crystal; symmetry; functional; ΔEf [eV per atom]
La2Ni4PtSb3; P-4m2, No. 115; r2SCAN; -0.72